Simulation summary

[r2SCAN+U] cavoite (CaV₃O₇): maximum phonon wavenumber = 1072 cm⁻¹, frequency of the highest longitudinal optical (LO) mode at the Γ point = 1069 cm⁻¹, DOS-weighted average phonon frequency ωav = 402 cm⁻¹, Debye temp. (from avg. phonon frequency) = 771 K, widest gap in the phonon density of states = 231 cm⁻¹, vibrational zero-point energy = 74.7 meV atom⁻¹
[LDA] Mn₃ZnGe₂ (space group #191), cell parameters taken from Mn₃SnGe₂: theoretical electronic band gap = 0.00 eV
[r²SCAN] Nb₃AlB₄ (space group #47): main component Vzz of the EFG tensor at Al = -0.22 ×10²¹ V/m², EFG asymmetry (Al) = 0.21, unsigned quadrupole coupling constant (QCC) of Al = 0.778 MHz, highest NQR transition frequency for Al = 0.231 MHz
[PBEsol] CsCaP (space group P4/nmm), +0.5% biaxial strain in the (001) plane: minimum optical phonon frequency ω_min at the Γ point (imaginary modes negative) = 48.46 cm⁻¹, orientationally averaged electronic relative permittivity εr,∞ = 6.042, directionally averaged long-wavelength refractive index = 2.458, signed birefringence (nε − nω) = -0.019
[r²SCAN] Zr₇Rh₂Pt₂ (space group #44): optical absorption per unit volume of a small spherical particle in water between 400 and 700 nm = 16 μm²/μm³, optical absorption per unit volume of a small spherical particle in water between 700 and 1350 nm = 4.5 μm²/μm³
[r²SCAN] Sc2CoPt9 (space group P4/mmm): Co–Pt nearest-neighbor distance = 2.74 Å, nearest-neighbour Pt–Pt distance = 2.74 Å, Sc–Pt nearest-neighbor distance = 2.79 Å
[r²SCAN] Sc₆As₃P₂Se (space group #12): volume = 19.9 Å3/atom
[r2SCAN+U] copper(II) molybdate (space group #2): distance to the convex hull = 32 meV atom⁻¹, density = 5.14 g/cm3
[r2SCAN+rVV10] rock-salt KF (100) on rhombohedral MnTiO₃ (0001): work of separation W_sep = 0.725 J m⁻², shortest interatomic distance across the interface = 2.11 Å, dipole potential step across the interface = -1.54 eV
[r²SCAN] NiRuP (space group #129): Ni 3d partial density of states at the Fermi level per eV per Ni atom = 0.38, Ru 4d partial density of states at the Fermi level per eV per Ru atom = 0.61, P 3p partial density of states at the Fermi level per eV per P atom = 0.11
[r²SCAN] TiMnRuSn (space group #119): volume = 15.8 Å3/atom
[r2SCAN+rVV10] C4H6CuO6 (space group P21/c): stiffness matrix element C11 = 46.4 GPa, stiffness matrix element C12 = 2.4 GPa, stiffness matrix element C13 = 24.2 GPa, stiffness matrix element C22 = 17.9 GPa, stiffness matrix element C23 = 8.8 GPa, stiffness matrix element C33 = 54.8 GPa
[r2SCAN+rVV10] TlEuS₂ (space group #166), neutral missing S atom, under sulfur-rich conditions: defect formation energy = 1.09 eV
[HSE06] C12H10Cl3N2Sb (space group P-1): theoretical minimum vertical gap between the valence and conduction bands = 2.73 eV, theoretical SOC-corrected band gap = 2.67 eV, theoretical minimum direct band gap with spin-orbit coupling = 2.73 eV
[r²SCAN] VCu₃Au₄ (space group #51): volume = 15.0 Å3/atom
[r2SCAN with HSE06 band edges] SrCuSbOSe₂ (space group #11), substitutional Sn on the Sb site: acceptor ionization energy (-/0) = 0.06 eV, charge-state transition level (-/0) under the CBM = 1.81 eV
[r2SCAN+rVV10 with HSE06 band edges] cubic NbC (100) on hexagonal AlN (10-10) (remark: this method failed a lab check: a barrier's change between two metals on one substrate): Schottky barrier Φn = 3.02 eV, Schottky barrier Φp = 2.62 eV
[r²SCAN] Ag₂FeSnS₄ (space group #121): electron occupation of the 5p subshell per tin atom = 1.9, electron occupation of the 3p subshell per sulfur atom = 4.8, band center ε_3p − E_VBM of occupied S states = -3.72 eV
[r²SCAN] PdGaF6 (space group P-1): average on-site force constant of Pd = 473 N/m, average on-site force constant of Ga = 332 N/m, average on-site force constant of F = 140 N/m
[r2SCAN+DMFT at 600 K, paramagnetic] MoO(PO₄) (space group #9): largest instantaneous local magnetic moment along one axis from DMFT = 1.65 μ_B, largest screened local moment along one axis from paramagnetic DMFT = 0.93 μ_B, DMFT band gap in the paramagnetic phase = 1.2 eV
[r²SCAN] In2O3 (space group R-3), +1.5% shear strain between [11-20] and [1-100]: strain energy per atom = 0.744 meV atom⁻¹, shear component of the stress tensor = 1.182 GPa
[r2SCAN + spin-orbit coupling] PbHgBr₄ (space group #12): spin splitting ΔEVB = 0.00 meV, linear-in-k valence-band spin-splitting parameter = 0.00 eV Å, energy separation of the spin-split conduction bands = 0.00 meV, spin-splitting strength α in the conduction band = 0.00 eV Å
[r²SCAN] BaTiGe₂O₇ (space group #5), at a temperature of 300 K: lattice thermal conductivity κL = 3.2 W/(m K), lattice thermal conductivity without isotope scattering = 3.2 W/(m K), κ_lat (grain size 100 nm) = 2.7 W/(m K), phononic thermal diffusivity = 1.4 mm²/s, isochoric heat capacity per unit volume = 2.32 MJ/(m³ K), specific-heat-weighted anharmonic phonon linewidth in percent of frequency = 2.5
[r²SCAN] Pd₄Ag₃ (space group #139): interband contribution to ε2 at 0.5 eV = 47, interband contribution to ε2 at 0.75 eV = 40, interband contribution to ε2 at 1 eV = 30, interband contribution to ε2 at 1.25 eV = 24, interband contribution to ε2 at 1.5 eV = 21, interband contribution to ε2 at 2 eV = 17